Simulation summary

monoclinic Cu2HgSnTe3S [Cm], holes by r2SCAN with spin–orbit coupling (remark: The undoped crystal's own electrons and holes change the coefficient by 10 μV/K or more up to 10²⁰ per cm³ at 300 K, up to 10²⁰ at 600 K and up to 10²⁰ at 900 K, and the second set's often at heavier doping and lower temperature too. Those values, of which some even have their sign reversed, hang on the overlap, and on giving electrons and holes the same relaxation time. r2SCAN can close a real gap. HSE06 gives these bands a gap of 0.25 eV) → largest ratio of power factor to scattering time at 600 K with a thermopower of at least 100 μV/K in magnitude 20 ×10¹⁰ W/(m K² s)
rock salt yttrium monophosphide [Fm-3m], holes by r2SCAN with spin–orbit coupling (remark: The undoped crystal's own electrons and holes change the coefficient by 10 μV/K or more up to 10²⁰ per cm³ at 300 K, up to 10²⁰ at 600 K and up to 10²¹ at 900 K, and the second set's often at heavier doping and lower temperature too. Those values, of which some even have their sign reversed, hang on the overlap, and on giving electrons and holes the same relaxation time. r2SCAN can close a real gap. HSE06 gives these bands no gap) → maximum S²σ/τ at 300 K 2.6 ×10¹⁰ W/(m K² s), maximum S²σ/τ at 600 K 8.0 ×10¹⁰ W/(m K² s), maximum S²σ/τ at 900 K 14 ×10¹⁰ W/(m K² s)
Y2MgZrO6 [P21/c], holes by HSE06 with spin–orbit coupling → maximum S²σ/τ at 300 K 10 ×10¹⁰ W/(m K² s), maximum S²σ/τ at 600 K 20 ×10¹⁰ W/(m K² s), maximum S²σ/τ at 900 K 23 ×10¹⁰ W/(m K² s)
tetragonal Ag2BeSiTe4 [I-4], holes by r2SCAN with spin–orbit coupling → maximum S²σ/τ at 300 K 6.8 ×10¹⁰ W/(m K² s), maximum S²σ/τ at 600 K 23 ×10¹⁰ W/(m K² s), maximum S²σ/τ at 900 K 38 ×10¹⁰ W/(m K² s)
orthorhombic LiMgPO4 (lithium magnesium phosphate) [Pnma], holes by HSE06 with spin–orbit coupling → maximum S²σ/τ at 300 K 7.6 ×10¹⁰ W/(m K² s), maximum S²σ/τ at 600 K 18 ×10¹⁰ W/(m K² s), maximum S²σ/τ at 900 K 23 ×10¹⁰ W/(m K² s)
Cs2SnAs2 [Ibam], holes by r2SCAN with spin–orbit coupling (remark: The undoped crystal's own electrons and holes change the coefficient by 10 μV/K or more up to 10¹⁸ per cm³ at 900 K, and the second set's often at heavier doping and lower temperature too. Those values hang on the gap, and on giving electrons and holes the same relaxation time. r2SCAN usually makes a gap too narrow. HSE06 gives these bands a gap of 1.68 eV) → maximum S²σ/τ at 300 K 4.0 ×10¹⁰ W/(m K² s), maximum S²σ/τ at 600 K 10 ×10¹⁰ W/(m K² s), maximum S²σ/τ at 900 K 15 ×10¹⁰ W/(m K² s)
rhombohedral K4CdAs2 [R-3m], holes by r2SCAN with spin–orbit coupling (remark: The undoped crystal's own electrons and holes change the coefficient by 10 μV/K or more up to 10¹⁹ per cm³ at 900 K, and the second set's often at heavier doping and lower temperature too. Those values, of which some even have their sign reversed, hang on the gap, and on giving electrons and holes the same relaxation time. r2SCAN usually makes a gap too narrow. HSE06 gives these bands a gap of 1.28 eV) → maximum S²σ/τ at 300 K 15 ×10¹⁰ W/(m K² s), maximum S²σ/τ at 600 K 15 ×10¹⁰ W/(m K² s), maximum S²σ/τ at 900 K 15 ×10¹⁰ W/(m K² s)
triclinic Tl3SbS4 [P-1], electrons by r2SCAN with spin–orbit coupling → maximum S²σ/τ at 300 K 5.0 ×10¹⁰ W/(m K² s), maximum S²σ/τ at 600 K 14 ×10¹⁰ W/(m K² s), maximum S²σ/τ at 900 K 21 ×10¹⁰ W/(m K² s)
tetragonal Ga2TeS4 [I4/m], holes by r2SCAN with spin–orbit coupling → maximum S²σ/τ at 300 K 9.0 ×10¹⁰ W/(m K² s), maximum S²σ/τ at 600 K 23 ×10¹⁰ W/(m K² s), maximum S²σ/τ at 900 K 30 ×10¹⁰ W/(m K² s)
rhombohedral CuGeAsS [R3m], holes by r2SCAN with spin–orbit coupling (remark: The undoped crystal's own electrons and holes change the coefficient by 10 μV/K or more up to 10²⁰ per cm³ at 300 K, up to 10²⁰ at 600 K and up to 10²¹ at 900 K, and the second set's often at heavier doping and lower temperature too. Those values, of which some even have their sign reversed, hang on the overlap, and on giving electrons and holes the same relaxation time. r2SCAN can close a real gap. HSE06 gives these bands a gap of 0.40 eV) → maximum S²σ/τ at 300 K 7.5 ×10¹⁰ W/(m K² s), maximum S²σ/τ at 600 K 20 ×10¹⁰ W/(m K² s), maximum S²σ/τ at 900 K 30 ×10¹⁰ W/(m K² s)
trigonal ordered Ba1.5Sr0.5GeO4 [P-3m1], electrons by r2SCAN with spin–orbit coupling → maximum S²σ/τ at 300 K 2.6 ×10¹⁰ W/(m K² s), maximum S²σ/τ at 600 K 7.2 ×10¹⁰ W/(m K² s), maximum S²σ/τ at 900 K 13 ×10¹⁰ W/(m K² s)
Rb3PdF5 [P4/mbm], holes by r2SCAN with spin–orbit coupling (remark: The holes are so heavy that they may hop rather than move in bands, which the calculation assumes) → maximum S²σ/τ at 300 K 0.80 ×10¹⁰ W/(m K² s), maximum S²σ/τ at 600 K 0.57 ×10¹⁰ W/(m K² s), maximum S²σ/τ at 900 K 0.50 ×10¹⁰ W/(m K² s)
monoclinic Cu2CdGeTe2S2 [C2], holes by HSE06 with spin–orbit coupling → largest ratio of power factor to scattering time at 300 K with a thermopower of at least 100 μV/K in magnitude 5.8 ×10¹⁰ W/(m K² s)
monoclinic VSbO5 [C2/c], holes by r2SCAN with spin–orbit coupling → maximum S²σ/τ at 300 K 12 ×10¹⁰ W/(m K² s), maximum S²σ/τ at 600 K 16 ×10¹⁰ W/(m K² s), maximum S²σ/τ at 900 K 16 ×10¹⁰ W/(m K² s)
double perovskite Sr2CdTeO6, holes by r2SCAN with spin–orbit coupling → maximum S²σ/τ at 300 K 12 ×10¹⁰ W/(m K² s), maximum S²σ/τ at 600 K 19 ×10¹⁰ W/(m K² s), maximum S²σ/τ at 900 K 18 ×10¹⁰ W/(m K² s)
rhombohedral ordered Ga0.5Al0.5BO3 [R-3], holes by HSE06 with spin–orbit coupling → maximum S²σ/τ at 300 K 21 ×10¹⁰ W/(m K² s), maximum S²σ/τ at 600 K 49 ×10¹⁰ W/(m K² s), maximum S²σ/τ at 900 K 62 ×10¹⁰ W/(m K² s)
HgC4N2H4Cl2 [C2/m], holes by r2SCAN with spin–orbit coupling → maximum S²σ/τ at 300 K 13 ×10¹⁰ W/(m K² s), maximum S²σ/τ at 600 K 35 ×10¹⁰ W/(m K² s), maximum S²σ/τ at 900 K 48 ×10¹⁰ W/(m K² s)
tetragonal BaNbO2N [P4mm], electrons by HSE06 with spin–orbit coupling → maximum S²σ/τ at 300 K 8.5 ×10¹⁰ W/(m K² s), maximum S²σ/τ at 600 K 22 ×10¹⁰ W/(m K² s), maximum S²σ/τ at 900 K 35 ×10¹⁰ W/(m K² s)
InAsF6 [R-3], holes by HSE06 with spin–orbit coupling (remark: The holes are so heavy that they may hop rather than move in bands, which the calculation assumes) → maximum S²σ/τ at 300 K 21 ×10¹⁰ W/(m K² s), maximum S²σ/τ at 600 K 29 ×10¹⁰ W/(m K² s), maximum S²σ/τ at 900 K 31 ×10¹⁰ W/(m K² s)
triclinic AgBSe2 [P-1], holes by r2SCAN with spin–orbit coupling (remark: The undoped crystal's own electrons and holes change the coefficient by 10 μV/K or more up to 10¹⁸ per cm³ at 900 K, and the second set's often at heavier doping and lower temperature too. Those values hang on the gap, and on giving electrons and holes the same relaxation time. r2SCAN usually makes a gap too narrow. HSE06 gives these bands a gap of 1.67 eV) → maximum S²σ/τ at 300 K 8.0 ×10¹⁰ W/(m K² s), maximum S²σ/τ at 600 K 22 ×10¹⁰ W/(m K² s), maximum S²σ/τ at 900 K 35 ×10¹⁰ W/(m K² s)
monoclinic Ag2SeF6 [C2/m], electrons by HSE06 with spin–orbit coupling → largest ratio of power factor to scattering time at 300 K with a thermopower of at least 100 μV/K in magnitude 15 ×10¹⁰ W/(m K² s)
tetragonal Ga2TeS2 [I4_1md], electrons by r2SCAN with spin–orbit coupling → largest ratio of power factor to scattering time at 300 K with a thermopower of at least 100 μV/K in magnitude 14 ×10¹⁰ W/(m K² s)
BiScS3 [P21/m], holes by r2SCAN with spin–orbit coupling (remark: The undoped crystal's own electrons and holes change the coefficient by 10 μV/K or more up to 10¹⁸ per cm³ at 900 K, and the second set's often at heavier doping and lower temperature too. Those values hang on the gap, and on giving electrons and holes the same relaxation time. r2SCAN usually makes a gap too narrow. HSE06 gives these bands a gap of 1.39 eV) → maximum S²σ/τ at 300 K 8.0 ×10¹⁰ W/(m K² s), maximum S²σ/τ at 600 K 16 ×10¹⁰ W/(m K² s), maximum S²σ/τ at 900 K 22 ×10¹⁰ W/(m K² s)
Rb2(H3PO4)(SeO4) [Pc], electrons by HSE06 with spin–orbit coupling → maximum S²σ/τ at 300 K 3.2 ×10¹⁰ W/(m K² s), maximum S²σ/τ at 600 K 8.6 ×10¹⁰ W/(m K² s), maximum S²σ/τ at 900 K 15 ×10¹⁰ W/(m K² s)